DFT results

AgLaSn<sub>2</sub> [P4/nmm] / r²SCAN / energy above the convex hull 85 meV atom⁻¹ / energy of cohesion 3.83 eV per atom / DOS at E<sub>F</sub> 0.47 per eV per atom / bare Sommerfeld coefficient 4.40 mJ/(mol K²) / crystal density 7.56 g/cm^3 / ΔH<sub>f</sub> (incl. SOC) -0.501 eV per atom
CuMg<sub>3</sub>Pt<sub>3</sub>Zn<sub>2</sub> [P-62m] / r²SCAN / energy above the convex hull 77 meV atom⁻¹ / energy of cohesion 3.81 eV per atom / DOS at E<sub>F</sub> 0.26 per eV per atom / bare Sommerfeld coefficient 5.58 mJ/(mol K²) / crystal density 10.64 g/cm^3 / ΔH<sub>f</sub> (incl. SOC) -0.563 eV per atom
CrGa<sub>2</sub> [P4/mmm] / r²SCAN / energy above the convex hull 37 meV atom⁻¹ / energy of cohesion 3.13 eV per atom / DOS at E<sub>F</sub> 0.50 per eV per atom / bare Sommerfeld coefficient 3.51 mJ/(mol K²) / crystal density 6.18 g/cm^3
Ca2Pt4Ga3Sn [P-4m2] / r²SCAN / energy above the convex hull 25 meV atom⁻¹ / energy of cohesion 4.77 eV per atom / DOS at E<sub>F</sub> 0.44 per eV per atom / bare Sommerfeld coefficient 10.5 mJ/(mol K²) / crystal density 10.2 g/cm^3 / ΔH<sub>f</sub> (incl. SOC) -0.878 eV per atom
MoTi<sub>4</sub> [I4/m] / r²SCAN / energy above the convex hull 28 meV atom⁻¹ / energy of cohesion 4.90 eV per atom / DOS at E<sub>F</sub> 1.37 per eV per atom / bare Sommerfeld coefficient 16.20 mJ/(mol K²) / crystal density 5.66 g/cm^3; vs experiment: Ti0.8Mo0.2 (alloy, Im-3m): Sommerfeld coefficient 7.1 mJ/(mol K²) (quenched, nominal composition, low-temperature specific heat)
RhZnZr<sub>2</sub> [P4/mmm] / r²SCAN / energy above the convex hull 75 meV atom⁻¹ / energy of cohesion 5.09 eV per atom / DOS at E<sub>F</sub> 0.71 per eV per atom / bare Sommerfeld coefficient 6.72 mJ/(mol K²) / crystal density 8.08 g/cm^3
Se<sub>3</sub>SnTe<sub>2</sub>Y<sub>6</sub> [C2/m] / r2SCAN+rVV10 / energy above the convex hull 25 meV atom⁻¹ / energy of cohesion 5.27 eV per atom / DOS at E<sub>F</sub> 0.39 per eV per atom / bare Sommerfeld coefficient 11.2 mJ/(mol K²) / crystal density 5.99 g/cm^3 / ΔH<sub>f</sub> (incl. SOC) -1.716 eV per atom
MgPt<sub>4</sub>Sb<sub>3</sub>Sr<sub>2</sub> [P-4m2] / r²SCAN / energy above the convex hull 24 meV atom⁻¹ / energy of cohesion 4.48 eV per atom / DOS at E<sub>F</sub> 0.40 per eV per atom / bare Sommerfeld coefficient 9.5 mJ/(mol K²) / crystal density 9.84 g/cm^3 / ΔH<sub>f</sub> (incl. SOC) -0.879 eV per atom
AsSbSr [Cm] / r2SCAN+rVV10 / energy above the convex hull 34 meV atom⁻¹ / energy of cohesion 3.45 eV per atom / DOS at E<sub>F</sub> 0.16 per eV per atom / bare Sommerfeld coefficient 1.11 mJ/(mol K²) / crystal density 5.48 g/cm^3 / ΔH<sub>f</sub> (incl. SOC) -0.852 eV per atom
AgNi<sub>2</sub>Pd<sub>9</sub> [P4/mmm] / r²SCAN / energy above the convex hull 31 meV atom⁻¹ / energy of cohesion 4.09 eV per atom / DOS at E<sub>F</sub> 0.95 per eV per atom / bare Sommerfeld coefficient 26.8 mJ/(mol K²) / crystal density 11.23 g/cm^3
Al<sub>4</sub>CoCuY<sub>2</sub> [Amm2] / r²SCAN / energy above the convex hull 14 meV atom⁻¹ / energy of cohesion 4.42 eV per atom / DOS at E<sub>F</sub> 0.41 per eV per atom / bare Sommerfeld coefficient 7.76 mJ/(mol K²) / crystal density 4.73 g/cm^3
BaPd2Al [P63/mmc] / r²SCAN / energy above the convex hull 26 meV atom⁻¹ / energy of cohesion 4.20 eV per atom / DOS at E<sub>F</sub> 0.46 per eV per atom / bare Sommerfeld coefficient 4.36 mJ/(mol K²) / crystal density 6.57 g/cm^3
AuBa<sub>4</sub> [Cm] / r²SCAN / energy above the convex hull 25 meV atom⁻¹ / energy of cohesion 2.64 eV per atom / DOS at E<sub>F</sub> 0.77 per eV per atom / bare Sommerfeld coefficient 9.10 mJ/(mol K²) / crystal density 4.89 g/cm^3 / ΔH<sub>f</sub> (incl. SOC) -0.325 eV per atom
Al<sub>2</sub>CaIr [Pnma] / r²SCAN / energy above the convex hull 0.0 meV atom⁻¹ / energy of cohesion 4.89 eV per atom / DOS at E<sub>F</sub> 0.21 per eV per atom / bare Sommerfeld coefficient 1.92 mJ/(mol K²) / crystal density 6.26 g/cm^3 / ΔH<sub>f</sub> (incl. SOC) -0.782 eV per atom
Sc3ZrPd2 [P4/mmm] / r²SCAN / energy above the convex hull 48 meV atom⁻¹ / energy of cohesion 4.91 eV per atom / DOS at E<sub>F</sub> 0.93 per eV per atom / bare Sommerfeld coefficient 13.20 mJ/(mol K²) / crystal density 6.15 g/cm^3
CaSn<sub>5</sub>Sr<sub>2</sub> [Cmcm] / r²SCAN / energy above the convex hull 36 meV atom⁻¹ / energy of cohesion 3.35 eV per atom / DOS at E<sub>F</sub> 0.38 per eV per atom / bare Sommerfeld coefficient 7.12 mJ/(mol K²) / crystal density 5.50 g/cm^3 / ΔH<sub>f</sub> (incl. SOC) -0.605 eV per atom
Hf4PTe5 [C2/m] / r2SCAN+rVV10 / energy above the convex hull 28 meV atom⁻¹ / energy of cohesion 5.32 eV per atom / DOS at E<sub>F</sub> 0.27 per eV per atom / bare Sommerfeld coefficient 6.3 mJ/(mol K²) / crystal density 8.87 g/cm^3 / ΔH<sub>f</sub> (incl. SOC) -1.035 eV per atom
Mg<sub>3</sub>O<sub>6</sub>Os [R-3] / r²SCAN / energy above the convex hull 23 meV atom⁻¹ / energy of cohesion 5.24 eV per atom / DOS at E<sub>F</sub> 0.32 per eV per atom / bare Sommerfeld coefficient 7.6 mJ/(mol K²) / crystal density 5.52 g/cm^3 / ΔH<sub>f</sub> (incl. SOC) -2.212 eV per atom
La2ScZnO [P4/mmm] / r²SCAN / energy above the convex hull 84 meV atom⁻¹ / energy of cohesion 4.60 eV per atom / DOS at E<sub>F</sub> 0.82 per eV per atom / bare Sommerfeld coefficient 9.70 mJ/(mol K²) / crystal density 5.88 g/cm^3
NbVW<sub>4</sub> [P4/mmm] / r²SCAN / energy above the convex hull 14 meV atom⁻¹ / energy of cohesion 7.23 eV per atom / DOS at E<sub>F</sub> 0.37 per eV per atom / bare Sommerfeld coefficient 5.28 mJ/(mol K²) / crystal density 15.49 g/cm^3 / ΔH<sub>f</sub> (incl. SOC) -0.052 eV per atom
TlRa2SbO6 [Fm-3m] / r²SCAN / energy above the convex hull 0.0 meV atom⁻¹ / energy of cohesion 4.50 eV per atom / DOS at E<sub>F</sub> 0.016 per eV per atom / bare Sommerfeld coefficient 0.4 mJ/(mol K²) / crystal density 9.39 g/cm^3 / ΔH<sub>f</sub> (incl. SOC) -2.022 eV per atom
Se<sub>3</sub>V [P2<sub>1</sub>/m] / r2SCAN+rVV10 / energy above the convex hull 66 meV atom⁻¹ / energy of cohesion 3.84 eV per atom / DOS at E<sub>F</sub> 0.36 per eV per atom / bare Sommerfeld coefficient 3.40 mJ/(mol K²) / crystal density 5.92 g/cm^3
Ba<sub>2</sub>Bi<sub>3</sub>Pd [Pmm2] / r2SCAN+rVV10 / energy above the convex hull 82 meV atom⁻¹ / energy of cohesion 3.55 eV per atom / DOS at E<sub>F</sub> 0.37 per eV per atom / bare Sommerfeld coefficient 5.16 mJ/(mol K²) / crystal density 7.94 g/cm^3 / ΔH<sub>f</sub> (incl. SOC) -0.797 eV per atom
Mn<sub>3</sub>Ru [Cmcm] / r²SCAN / energy above the convex hull 19 meV atom⁻¹ / energy of cohesion 4.13 eV per atom / DOS at E<sub>F</sub> 0.62 per eV per atom / bare Sommerfeld coefficient 5.80 mJ/(mol K²) / crystal density 7.96 g/cm^3
Nb4MoRu [P4/mmm] / r²SCAN / energy above the convex hull 13 meV atom⁻¹ / energy of cohesion 6.48 eV per atom / DOS at E<sub>F</sub> 0.48 per eV per atom / bare Sommerfeld coefficient 6.84 mJ/(mol K²) / crystal density 9.36 g/cm^3
Mo<sub>6</sub>SrTe<sub>6</sub> [P-6] / r2SCAN+rVV10 / energy above the convex hull 0.0 meV atom⁻¹ / energy of cohesion 4.61 eV per atom / DOS at E<sub>F</sub> 0.15 per eV per atom / bare Sommerfeld coefficient 4.5 mJ/(mol K²) / crystal density 6.96 g/cm^3 / ΔH<sub>f</sub> (incl. SOC) -0.521 eV per atom
Ba<sub>2</sub>Ge<sub>2</sub>RhRu [P-4m2] / r2SCAN+rVV10 / energy above the convex hull 7 meV atom⁻¹ / energy of cohesion 4.81 eV per atom / DOS at E<sub>F</sub> 0.57 per eV per atom / bare Sommerfeld coefficient 8.04 mJ/(mol K²) / crystal density 6.66 g/cm^3
Co<sub>5</sub>LaSi<sub>3</sub> [Cmcm] / r²SCAN / energy above the convex hull 20 meV atom⁻¹ / energy of cohesion 5.08 eV per atom / DOS at E<sub>F</sub> 0.40 per eV per atom / bare Sommerfeld coefficient 8.37 mJ/(mol K²) / crystal density 6.80 g/cm^3
ordered Ta<sub>0.5</sub>Nb<sub>0.5</sub>Mn<sub>2</sub> [F-43m] / r²SCAN / energy above the convex hull 52 meV atom⁻¹ / energy of cohesion 4.57 eV per atom / DOS at E<sub>F</sub> 0.90 per eV per atom / bare Sommerfeld coefficient 6.36 mJ/(mol K²) / crystal density 9.75 g/cm^3 / ΔH<sub>f</sub> (incl. SOC) -0.025 eV per atom
N<sub>4</sub>Sc<sub>3</sub>Ti [Cmmm] / r²SCAN / energy above the convex hull 3 meV atom⁻¹ / energy of cohesion 6.61 eV per atom / DOS at E<sub>F</sub> 0.18 per eV per atom / bare Sommerfeld coefficient 3.28 mJ/(mol K²) / crystal density 4.59 g/cm^3
AgGa2 [I4/mcm] / r²SCAN / energy above the convex hull 114 meV atom⁻¹ / energy of cohesion 2.74 eV per atom / DOS at E<sub>F</sub> 0.36 per eV per atom / bare Sommerfeld coefficient 2.55 mJ/(mol K²) / crystal density 7.60 g/cm^3
CaGaGePt<sub>2</sub> [P4/nmm] / r²SCAN / energy above the convex hull 32 meV atom⁻¹ / energy of cohesion 4.90 eV per atom / DOS at E<sub>F</sub> 0.41 per eV per atom / bare Sommerfeld coefficient 4.80 mJ/(mol K²) / crystal density 10.18 g/cm^3 / ΔH<sub>f</sub> (incl. SOC) -0.851 eV per atom